First-principles data

- strontium aluminum fluoride Sr₅Al₃F₁₉ (I4/m, tetragonal): r2SCAN shifted to the HSE06 gap long-wavelength index of refraction 1.45, ion-clamped dielectric constant 2.09, refractive index at 589 nm 1.45, optical birefringence (λ → ∞) 0.008, birefringence Δn at 589 nm 0.008, Abbe number 120
- copper palladium telluride CuPdTe₄ (P2/m, monoclinic): r2SCAN+rVV10 ⟨V_Bader⟩(Cu) 13.5 Å^3, ⟨V_Bader⟩(Pd) 18.2 Å^3, ⟨V_Bader⟩(Te) 31.5 Å^3
- niobium iron phosphide NbFeP (Pnma, orthorhombic): r2SCAN with spin–orbit coupling (remark: The undoped crystal's own electrons and holes change the coefficient by 10 μV/K or more up to 10²¹ per cm³ at 300 K, up to 10²¹ at 600 K and up to 10²¹ at 900 K, and the second set's often at heavier doping and lower temperature too. Those values, of which some even have their sign reversed, hang on the overlap, and on giving electrons and holes the same relaxation time. r2SCAN can close a real gap) Seebeck coefficient S of the undoped material at 300 K -4 uV/K, Seebeck coefficient S of the undoped material at 600 K -3 uV/K, Seebeck coefficient S of the undoped material at 900 K 1 uV/K
- intermetallic LaMgCu₂ (P6₃/mmc, hexagonal), (0001) surface plane: r2SCAN γ_surf 0.92 J/m2
- Ni₂Si(001) [Pnma]/Bi₂MgO₆(101) [P4₂/mnm] junction: r2SCAN+rVV10 (remark: this method failed a lab check: work of separation) work of separation W_sep 4.54 J/m2
- Sc7Si2Te2 (Imm2): r2SCAN calculated energy gap 0.00 eV
- β-Mn-type Mo₃Al₂C, (2 1 0) surface plane: r2SCAN work function Φ 4.34 eV
- Sr₂V₀.₂₅Ru₀.₇₅O₄ (I4/mmm, tetragonal), random substitutional alloy: r2SCAN+U (remark: One of its two starts of the spins gave no result, and may have been far lower, so its energies are only upper limits) formation enthalpy -2.58 eV per atom
- intermetallic BaCuIn₃ (I4mm, tetragonal): r2SCAN second-order elastic constant C11 89.8 GPa, second-order elastic constant C12 16.4 GPa, second-order elastic constant C13 39.5 GPa, second-order elastic constant C33 74.7 GPa, second-order elastic constant C44 34.5 GPa, second-order elastic constant C66 27.2 GPa
- tantalum vanadium carbide TaVC₂ (R-3m, rhombohedral): r2SCAN highest magnetic moment on any atom 0.57 Bohr magnetons, volume magnetization μ_0M 0.00 T, absolute DOS spin polarization at E_F 0.00 %, energetic preference for ferromagnetism over the lowest-lying alternative ordering -11 meV per magnetic atom
- intermetallic MgScCuZn (F-43m, cubic), Zn_Sc⁰ defect, supercell size: 32 atoms, reference: pure elements: r2SCAN formation energy 1.70 eV
- scandium titanium nitride ScTi₂N (Cmmm, orthorhombic): r2SCAN, from the optical spectrum ħω_p (Drude) 3.72 eV